According to r2SCAN + SOC, Ni9CuGe2 (space group P4/mmm) has a magnetic hardness parameter √(K/(μ₀M_s²)) of 1.74, an upper limit of the energy product of 14 kJ/m³ and a spin magnetization μ₀M of 0.27 T.